| Compound | Space group | Theory | Remark | Result |
|---|---|---|---|---|
| TiTaCu | P4/nmm | DFT-r2SCAN | - | unit cell volume (Z = 2) 92.82 Å³ |
| Al4Zr3Ta3N12 | R-3m, no. 166 | DFT-r2SCAN | - | unit cell volume (hexagonal axes) 743.2 Å³; number of formula units Z 3 |
| MoSSe | P-3m1, no. 164 | GFN1-xTB (tight binding) | doubtful: it relaxed to a cell whose proportions differ from the given one's by over 8% | unit cell volume 114.7 Å³; number of atoms in the cell 6 |
| NbNiSi4 | F222, no. 22 | PET-MAD-S 1.6 (machine-learned potential) | - | unit cell volume 322.7 Å³; number of atoms in the cell 24; volume per atom 13.44 Å³ |
| MgWMo2Se6 | P-1, no. 2 | r2SCAN+rVV10 | - | unit cell volume 1735 Å³; number of atoms in the cell 80 |
| Re2S3Se | P3m1, no. 156 | PBE+D3(BJ) | - | unit cell volume 103.9 Å³; number of formula units Z 1; volume per atom 17.31 Å³ |
| Lu2BeO4 | I4/mmm, no. 139 | DFT-r2SCAN | - | unit cell volume (14 atoms) 137.8 Å³ |
| Hf4CoAl | I422, no. 97 | DFT-r2SCAN | - | unit cell volume 225.6 Å³; number of atoms in the cell 12; volume per atom 18.80 Å³ |
| Na3PoF | Pm-3m, no. 221 | DFT-r2SCAN | - | unit cell volume 106.9 Å³; number of formula units Z 1 |
| ZrNiGe2 | P4/nmm, no. 129 | r2SCAN+rVV10 | - | unit cell volume 128.0 Å³; number of atoms in the cell 8; volume per atom 16.00 Å³ |
| SrZnOS | P63mc, no. 186 | DFT-r2SCAN | - | unit cell volume 153.4 Å³; number of atoms in the cell 8 |
| NbAu5 | P2/m, no. 10 | DFT-r2SCAN | - | unit cell volume (Z = 1) 105.9 Å³ |
| Sr2MnReO6 | I4/mmm, no. 139 | DFT-r2SCAN | - | unit cell volume 496.8 Å³; number of atoms in the cell 40 |
| ScNbAs2Cl2 | P-6m2, no. 187 | PBE+D3(BJ) | - | unit cell volume 119.2 Å³; number of formula units Z 1; volume per atom 19.87 Å³ |
| EuAuGe | P-6m2, no. 187 | DFT-r2SCAN | - | unit cell volume (3 atoms) 68.35 Å³ |
| Hf4ZrRh | P4/mmm, no. 123 | DFT-r2SCAN | - | unit cell volume 124.3 Å³; number of formula units Z 1 |
| Cu2RhI6 | R-3, no. 148 | DFT (LDA) | - | unit cell volume (hexagonal axes) 732.1 Å³; number of atoms in the cell 27 |
| Hf2ZrN2 | R3m, no. 160 | DFT-r2SCAN | - | unit cell volume (hexagonal axes, Z = 3) 211.6 Å³ |
| GaNbS2Se2 | Pm, no. 6 | PBE+D3(BJ) | - | unit cell volume 129.1 Å³; number of atoms in the cell 6 |
| CaGa3Al4 | P4/mmm | HSE12 | - | unit cell volume (8 atoms) 157.9 Å³ |
| Pd6BiTe2 | I4mm, no. 107 | PET-MAD-S 1.6 (machine-learned potential) | - | unit cell volume (18 atoms) 354.5 Å³ |
| ScTlSe2O8 | P-3m1, no. 164 | MACE-MPA-0 (machine-learned potential) | - | unit cell volume 225.0 Å³; number of formula units Z 1 |
| Ta5W4Al | P4/mmm, no. 123 | DFT-PBEsol | - | unit cell volume 165.1 Å³; number of formula units Z 1 |
| Zr4NiCo | I422, no. 97 | MACE-MPA-0 (machine-learned potential) | - | unit cell volume (Z = 2) 222.7 Å³ |
| UVB4 | Pbam | DFT-r2SCAN | - | unit cell volume 241.2 Å³; number of formula units Z 4; volume per atom 10.05 Å³ |
| TiAl4C4 | P-3m1, no. 164 | DFT-r2SCAN | - | unit cell volume 200.2 Å³; number of formula units Z 2; volume per atom 11.12 Å³ |
| BiCdS2Cl | Pnma, no. 62 | DFT-r2SCAN | - | unit cell volume (Z = 4) 483.8 Å³; volume per atom 24.19 Å³ |
| SnSi5Ge6 | Pm, no. 6 | GFN1-xTB (tight binding) | - | unit cell volume (12 atoms) 285.4 Å³; volume per atom 23.78 Å³ |
| KNa5P2 | Immm, no. 71 | r2SCAN+rVV10 | - | unit cell volume 457.4 Å³; number of atoms in the cell 16 |
| GaHfTe | P4/nmm | r2SCAN+rVV10 | - | unit cell volume (Z = 2) 126.9 Å³ |
| MgMn2Rh2P4 | Cmcm | r2SCAN+rVV10 | - | unit cell volume (Z = 4) 543.2 Å³ |
| CrP2O7 | P21/c, no. 14 | r2SCAN+U | - | unit cell volume 500.0 Å³; number of atoms in the cell 40 |